Simulation summary

We ran r2SCAN, harmonic on cubic pyrochlore yttrium pyrogermanate (Y2Ge2O7) and found that its upper edge divided by lower edge of the lowest-frequency gap in the r2SCAN phonon spectrum (set to 1 without a gap) is 1, its r2SCAN ZPE is 72.1 meV/atom and its r2SCAN phonon entropy Sph(298 K) is 184 J/(mol K).

When orthorhombic strontium fluoride (SrF2) is calculated with r2SCAN, harmonic, the upper edge divided by lower edge of the lowest-frequency gap in the r2SCAN phonon spectrum (set to 1 without a gap) is 1, the r2SCAN ZPE is 39.7 meV/atom and the r2SCAN phonon entropy Sph(298 K) is 84.3 J/(mol K). Measurements on SrF2 (Fm-3m) find a standard entropy of 82.1 J/(mol K) (298 K).

When B2 barium telluride (BaTe) is calculated with r2SCAN+rVV10, harmonic, the upper edge divided by lower edge of the lowest-frequency gap in the r2SCAN phonon spectrum (set to 1 without a gap) is 1, the r2SCAN ZPE is 13.7 meV/atom and the r2SCAN phonon entropy Sph(298 K) is 104.6 J/(mol K). Measurements on BaTe (Fm-3m) find a standard entropy of 99.6 J/(mol K) (298 K).

We ran r2SCAN, harmonic on RhSbO4 (space group I41md) and found that its upper edge divided by lower edge of the lowest-frequency gap in the r2SCAN phonon spectrum (set to 1 without a gap) is 1.47, its r2SCAN ZPE is 76.1 meV/atom and its r2SCAN phonon entropy Sph(298 K) is 98.4 J/(mol K).

When NiSnSb (nickel tin antimonide) (space group Pmn2_1, no. 31) is calculated with r2SCAN, harmonic, the upper edge divided by lower edge of the lowest-frequency gap in the r2SCAN phonon spectrum (set to 1 without a gap) is 1.19, the r2SCAN ZPE is 26.2 meV/atom and the r2SCAN phonon entropy Sph(298 K) is 113.1 J/(mol K).

We ran r2SCAN, harmonic on Zn4Ga2O7 (zinc gallium oxide) (space group P6_3/mmc, no. 194) and found that its upper edge divided by lower edge of the lowest-frequency gap in the r2SCAN phonon spectrum (set to 1 without a gap) is 1.03, its r2SCAN ZPE is 63.5 meV/atom and its r2SCAN phonon entropy Sph(298 K) is 264 J/(mol K).

When ScGe6Te2 (space group R-3m, no. 166) is calculated with r2SCAN+rVV10, harmonic, the upper edge divided by lower edge of the lowest-frequency gap in the r2SCAN phonon spectrum (set to 1 without a gap) is 1, the r2SCAN ZPE is 31.5 meV/atom and the r2SCAN phonon entropy Sph(298 K) is 312.3 J/(mol K).

When Mg3TeO6 (magnesium orthotellurate) (space group R3, no. 146) is calculated with r2SCAN, harmonic, the upper edge divided by lower edge of the lowest-frequency gap in the r2SCAN phonon spectrum (set to 1 without a gap) is 1.05, the r2SCAN ZPE is 76.5 meV/atom and the r2SCAN phonon entropy Sph(298 K) is 147 J/(mol K).